DFT results

CuBS2 (#122) was studied in r2SCAN meta-GGA, where its electronic permittivity by r2SCAN equals 7.81.

WVC2 (#187) was studied in SevenNet-0 (machine-learned potential), where its elastic constant C44 equals 112.0 GPa, its Poisson's ratio (Hill average) equals 0.332, its longitudinal speed of sound in a polycrystal equals 6.554 km/s, its transverse speed of sound in a polycrystal equals 3.286 km/s and its elastic Debye temperature equals 511.1 K.